Q: What does EAM (force field) give for Zr4Mo5Fe3 (C2/m)?
A: The volume of the conventional unit cell (24 atoms) is 394.7 Å³.

Task: estimate the DFT (r2SCAN) result for NaAgO2 (No. 12).
Answer: volume of the conventional unit cell 103.3 Å³, number of atoms in the cell 8 and volume per atom 12.91 Å³

Q: What does r2SCAN+rVV10 give for Al4BAs5 (No. 160)?
A: The volume of the conventional unit cell (hexagonal axes) is 629.7 Å³ and the number of formula units Z is 3.

Task: estimate the rev-vdW-DF2 result for TcNiPdSe6 (No. 149) (remark: doubtful).
Answer: volume of the conventional unit cell 175.2 Å³ and number of atoms in the cell 9